DFT results

| compound | symmetry | theory | net magnetic moment [μB/formula unit] |
|---|---|---|---|
| Sc2NiPtP2 | Pmc2_1 | DFT (r2SCAN) | 0.00 |
| TiTaF7 | P2_1 | r²SCAN+U+rVV10 | 0.00 |